Calculated properties

According to DFT-PBE, MgZnO2 in R3m (+1% biaxial strain in the (10-10) plane) has an energy difference ΔE with respect to the unstrained lattice of 1.299 meV/atom and an avg. in-plane stress (+ = tension) of 1.855 GPa. According to PET-OMat-S (machine-learned potential), rhombohedral Ba2HN in R-3m (ε_biax = +0.5% in the (0001) plane) has an energy difference ΔE with respect to the unstrained lattice of 0.302 meV/atom and an avg. in-plane stress (+ = tension) of 0.390 GPa. At the DFT-r2SCAN level, fluorite CdF2 (ε_biax = +0.8% in the (001) plane) shows an energy difference ΔE with respect to the unstrained lattice of 0.787 meV/atom and an avg. in-plane stress (+ = tension) of 1.613 GPa. At the PBE+SOC level, zinc-blende AlSb (+4.5% biaxial (001) strain at constant perpendicular cell length) shows an energy difference ΔE with respect to the unstrained lattice of 38.28 meV/atom and an avg. in-plane stress (+ = tension) of 4.112 GPa. At the PET-MAD-S 1.6 (machine-learned potential) level, tetragonal Ga3Ta in I4/mmm (ε_biax = +1.2% in the (001) plane) shows an energy difference ΔE with respect to the unstrained lattice of 3.664 meV/atom and an avg. in-plane stress (+ = tension) of 3.111 GPa. According to SevenNet-l3i5 (machine-learned potential), zinc-blende CSi (ε_biax = +2% in the (110) plane) has an energy difference ΔE with respect to the unstrained lattice of 11.47 meV/atom and an avg. in-plane stress (+ = tension) of 8.579 GPa. At the MACE-MPA-0 (machine-learned potential) level, B2 AuZn in Pm-3m (under uniaxial strain of -0.5% in the [111] direction) shows an energy difference ΔE with respect to the unstrained lattice of 0.144 meV/atom and a tension-positive uniaxial stress of -0.584 GPa. According to PET-OMAD-S (machine-learned potential), C2Ca-I (uniaxial [110] strain of +1.5%, laterally clamped) has an energy difference ΔE with respect to the unstrained lattice of 1.153 meV/atom and a tension-positive uniaxial stress of 1.518 GPa. According to PET-OMAD-S (machine-learned potential), rock-salt NZr in Fm-3m (under uniaxial strain of +0.5% in the [110] direction) has an energy difference ΔE with respect to the unstrained lattice of 0.257 meV/atom and a tension-positive uniaxial stress of 1.416 GPa. At the DFT-PBE level, tetragonal Br6Cs2CuIn in I4/mmm (ε_biax = +0.75% in the (110) plane) shows an energy difference ΔE with respect to the unstrained lattice of 0.262 meV/atom and an avg. in-plane stress (+ = tension) of 0.205 GPa. At the DFT-PBEsol level, matlockite-type CaClF (+3% biaxial (001) strain at constant perpendicular cell length) shows an energy difference ΔE with respect to the unstrained lattice of 11.08 meV/atom and an avg. in-plane stress (+ = tension) of 3.675 GPa. At the PET-OMAD-S (machine-learned potential) level, tetragonal ordered In0.25Ga0.25Al0.5P in P-42m (under uniaxial strain of -2.4% in the [001] direction) shows an energy difference ΔE with respect to the unstrained lattice of 2.449 meV/atom and a tension-positive uniaxial stress of -1.521 GPa.